First-principles data

DFT (r2SCAN) predicts that Sc₂CoPt [Fm3̄m] has an imaginary part of the interband dielectric function at 0.5 eV of 55, an imaginary part of the interband dielectric function at 0.75 eV of 28, an imaginary part of the interband dielectric function at 1 eV of 18, an imaginary part of the interband dielectric function at 1.25 eV of 16, an imaginary part of the interband dielectric function at 1.5 eV of 17 and an imaginary part of the interband dielectric function at 2 eV of 16.
DFT (r2SCAN) gives Sc₆RuSn₂ [P6̄2m] an imaginary part of the interband dielectric function at 3 eV of 14 and an imaginary part of the interband dielectric function at 5 eV of 8.0.
DFT (r2SCAN) gives MgPdAu₄ [C2/m] an imaginary part of the interband dielectric function at 0.5 eV of 64, an imaginary part of the interband dielectric function at 0.75 eV of 34, an imaginary part of the interband dielectric function at 1 eV of 20, an imaginary part of the interband dielectric function at 1.25 eV of 14, an imaginary part of the interband dielectric function at 1.5 eV of 12 and an imaginary part of the interband dielectric function at 2 eV of 10.
DFT (r2SCAN) gives Ca₂ZnGe [P2₁/m] an imaginary part of the interband dielectric function at 0.5 eV of 7.8, an imaginary part of the interband dielectric function at 0.75 eV of 12, an imaginary part of the interband dielectric function at 1 eV of 21, an imaginary part of the interband dielectric function at 1.25 eV of 28, an imaginary part of the interband dielectric function at 1.5 eV of 30 and an imaginary part of the interband dielectric function at 2 eV of 20.
DFT (r2SCAN) gives BaCu₂ [I4₁/amd] an imaginary part of the interband dielectric function at 3 eV of 8.2 and an imaginary part of the interband dielectric function at 5 eV of 3.2.
DFT (r2SCAN) gives Ca₃Cu₂In₃ [C2/m] an imaginary part of the interband dielectric function at 3 eV of 7.2 and an imaginary part of the interband dielectric function at 5 eV of 4.5.
DFT (r2SCAN) gives TiV5C3 [C2/m] an imaginary part of the interband dielectric function at 0.5 eV of 59, an imaginary part of the interband dielectric function at 0.75 eV of 39, an imaginary part of the interband dielectric function at 1 eV of 31, an imaginary part of the interband dielectric function at 1.25 eV of 29, an imaginary part of the interband dielectric function at 1.5 eV of 25 and an imaginary part of the interband dielectric function at 2 eV of 24.
DFT (r2SCAN) predicts that Ti₆GaGe [P6̄m2] has an imaginary part of the interband dielectric function at 0.5 eV of 85, an imaginary part of the interband dielectric function at 0.75 eV of 61, an imaginary part of the interband dielectric function at 1 eV of 46, an imaginary part of the interband dielectric function at 1.25 eV of 34, an imaginary part of the interband dielectric function at 1.5 eV of 23 and an imaginary part of the interband dielectric function at 2 eV of 24.